AlTeS [P2_1/c, no. 14]; r2SCAN; spectral reflectance at 589 nm 78.35 %; real part of the complex refractive index at 589 nm 0.713; extinction coefficient k at 589 nm 3.199; real part of the complex refractive index at 193 nm 2.307; extinction coefficient k at 193 nm 2.026
SrS (100) with a MgGeAs2 (110) overlayer, lattice match 2; r2SCAN+rVV10; work of separation (WoS) 0.550 J m-2; shortest interfacial contact distance 2.41 Å; interface dipole potential 1.50 eV
MgNiMnF6 [P-31c, no. 163]; r2SCAN+U; electron band mass 17.00 m0
FeCoPt6 [I4/mmm]; PBEsol; average volume per atom 14.1 Å3/atom
YSbSe3 [P2_1/m, no. 11], Sn dopant on a Sb site (Sn_{Sb}); r2SCAN+rVV10 with HSE06 band edges; (+1/0) charge transition level above the VBM 0.12 eV; donor ionization energy (+1/0) 1.21 eV; acceptor ionization energy (0/-1) 0.33 eV; (0/-1) charge transition level below the CBM 1.01 eV
NiRh2Cu [Pmm2, no. 25]; r2SCAN; magnetic ordering (Curie) temperature 410 K; mean-field ordering temperature 592 K; Curie–Weiss θ 588 K; spin-wave bandwidth 741 meV
Ni3GeTe2 [P63/mmc]; r2SCAN+rVV10; shear modulus μ 23 GPa; tensile modulus 61 GPa
LaZn4 [Cmcm]; r2SCAN; phonon cutoff energy 27 meV
Ca3CoScO6 [R-3c, no. 167], electron carriers; r2SCAN+U + SOC (remark: The electrons are so heavy that they may hop rather than move in bands, which the calculation assumes); thermoelectric power at 600 K and a carrier density of 1e+18 cm⁻³ -880 μV K⁻¹; thermoelectric power at 600 K and a carrier density of 1e+19 cm⁻³ -681 μV K⁻¹; thermoelectric power at 600 K and a carrier density of 1e+20 cm⁻³ -482 μV K⁻¹; thermoelectric power at 600 K and a carrier density of 1e+21 cm⁻³ -283 μV K⁻¹
InGaZnO4 [P2/m, no. 10], Hf–vacancy complex (Hf_{In}–V_{In}), an ordered alloy; r2SCAN (remark: Hf_In–v_In can rearrange into a lower defect); E_b for (Hf_{In}–V_{In})′ from Hf_{In}• + V_{In}′′ (> 0 is attractive) 1.14 eV; E_b for (Hf_{In}–V_{In})′′ from Hf_{In}• + V_{In}′′′ (> 0 is attractive) 1.40 eV
LiSrScCl6 [P-31c, no. 163]; r2SCAN+rVV10; electron density-of-states effective mass 20 m0; 300 K effective density of conduction-band states N_C 2.3e+21 per cm³; energy separation to the next conduction band 0.00 eV; m_h* 5.2 m0; valence band DOS mass 13 m0; VB effective density of states at 300 K 1.2e+21 per cm³
Ta2NiSe7 [C2/m, no. 12]; r2SCAN+rVV10; sliding energy barrier 4.64 meV Å⁻²; interlayer sliding barrier (at the harder gap if there are two) 4.64 meV Å⁻²
VRhAl2 [P4/mmm, no. 123]; r2SCAN; absorption cross section per unit volume of a small sphere in water from 400 to 700 nm 14 μm²/μm³; absorption cross section per unit volume of a small sphere in water from 700 to 1350 nm 3.2 μm²/μm³
HgBeTe2 [P-4m2, no. 115]; r2SCAN+rVV10 and r2SCAN; dominant Raman mode frequency 145 1/cm; percentage share of the strongest Raman line in the spectrum's area 80; scattering efficiency of the strongest Raman-active phonon 6700 ×10⁻⁹ per cm per sr; summed Raman efficiency ΣS_i (all peaks) 8400 ×10⁻⁹ per cm per sr; orientationally averaged clamped-ion permittivity 9.57
Rb4ThMo4O16 [C2/c, no. 15], Mo-on-Th antisite (Mo_{Th}); r2SCAN with HSE06 band edges; ZPL (h⁺ capture at q = 0) 2.94 eV; E_rel (h⁺ capture at q = 0) 0.77 eV; average phonon energy for hole capture in charge state 0 89 meV; classical energy barrier for hole capture by multiphonon emission at charge 0 1.51 eV; vertical emission energy for radiative hole capture by the 0 state 2.16 eV; FWHM at 300 K of the luminescence from hole capture by a centre of charge 0 0.64 eV
Nb5Se4 [I4/m], (001) surface, 5.1 Å film; r2SCAN; specific surface energy 1.32 J m-2
MgH2P2O6·4H2O [P-1, no. 2]; r2SCAN+rVV10 (remark: without LO-TO splitting); highest-frequency Γ mode without LO–TO splitting 3633 1/cm
Ba2SrNbO6 [P21/c]; r2SCAN; stiffness matrix element C44 39.0 GPa; stiffness matrix element C55 35.8 GPa; stiffness matrix element C66 51.1 GPa; stiffness matrix element C15 -6.4 GPa; stiffness matrix element C25 14.2 GPa; stiffness matrix element C35 -9.6 GPa
MgZnZr2Bi2 [Imma, no. 74]; PBEsol; longitudinal wave velocity of the polycrystalline aggregate 3.648 km/s; v_t (polycrystal) 1.988 km/s; elastic Debye temperature θ_D 232.1 K
Gd3As2Te [C2/m, no. 12], temperature: 300, mass of: As, mass: 127.6; Boltzmann equation in r2SCAN, with As's mass set to 127.6 (remark: without scattering by electrons or spins; metallic, and in good metals electrons carry most of the heat; the lattice part leaves out scattering by electrons, so may be too high); phonon thermal conductivity along the b axis at T = 300 K from r²SCAN Boltzmann transport calculations with the mass of one atomic species modified 9.42 W/m-K; c-axis lattice thermal conductivity at 300 K from the Boltzmann transport equation in r2SCAN with the atomic mass of one element altered 10.64 W/m-K
marokite (CaMn2O4), (010)-oriented surface, outermost layer 2 O, subsurface 2 Mn; r2SCAN+U; specific surface energy 1.88 J m-2
Ba2LaYS4 [P2/m, no. 10]; r2SCAN+rVV10; real relative permittivity (n² − k²) at 633 nm 0.31; imaginary part of the dielectric function at 633 nm 1.1
TlScSe2 [R-3m, no. 166]; HSE06 + SOC; σ/τ at zero doping and T = 600 K 0.0013 ×10¹⁸ per Ω m s; σ/τ at zero doping and T = 900 K 0.041 ×10¹⁸ per Ω m s
MgYNi2P2 [P-3m1]; r2SCAN; DOS near E_F (about ±0.2 eV) 0.368 states/eV per atom; Drude ħω_p (rms average over x, y and z) 4.135 eV; ab-plane unscreened plasma frequency 4.923 eV; direction-averaged ρλ 17.97 10⁻¹⁶ Ω m²; basal-plane resistivity scaling figure of merit (ρ_0λ) 13.13 10⁻¹⁶ Ω m²
Ca2Co2CP2 [C2/m]; r2SCAN; resistivity × MFP, worst axis 62.1 ×10⁻¹⁶ Ω m²
Y2Cu2Sn [P4/mbm, no. 127]; r2SCAN; average volume per atom 21.0 Å3/atom
KSc2F7 [Cmmm]; r2SCAN; electron effective mass along c 1.4 m0; effective mass of electrons along the crystallographic b axis 3.4 m0; effective electron mass in the a direction 8.8 m0
Ca2Al [Pnma, no. 62]; r2SCAN; E_f -0.18 eV per atom
cubic CdS (110)/SrN6 (011) heterojunction; r2SCAN+rVV10 with HSE06 band edges; barrier height for holes going from the film to the substrate 0.63 eV; barrier height for electrons going from the substrate to the film -2.18 eV
VSe2 [R3m, no. 160], 2D sheet, 2 layers; rVV10; DOS near E_F (about ±0.2 eV) 0.282 states/eV per atom; spin polarization around the Fermi energy -73.33 %; maximum site-projected spin moment 0.963 Bohr magnetons
NiAg7 [Fm-3m]; HSE06; DOS near E_F (about ±0.2 eV) 0.237 states/eV per atom
Ta2N (10-10) deposited on CuBS2 (101); r2SCAN+rVV10 with HSE06 band edges (remark: this method failed a lab check: a barrier's change between two metals on one substrate); Schottky barrier to the conduction band 1.44 eV; Schottky barrier to the valence band 1.30 eV